Simulation summary

We ran r²SCAN on In2Th6O (space group Fm-3m, no. 225) and found that its weight gain in the first step of magnesium uptake is 0.7 %.